Calculated properties

With r²SCAN, we obtain for LaVO4 (P21/c) (temperature: 300) a lattice thermal conductivity along the most conductive direction at room temperature (r2SCAN) of 2.55 W/mK, an isotopically pure average lattice thermal conductivity at room temperature (r2SCAN, BTE) of 2.21 W/mK, a τ_4ph⁻¹/τ_tot⁻¹ for heat-carrying modes (r2SCAN-BTE, T = 300 K) of 8.4 %, a thermal-conductivity-weighted median phonon mean free path at room temperature from r2SCAN BTE calculations of 10.8 nm, a phononic thermal conductivity κph parallel to the crystallographic a axis at room temperature from the BTE at the r2SCAN level of 1.94 W/mK and a b-axis κl at room temperature obtained by solving the BTE with the r²SCAN functional of 2.13 W/mK.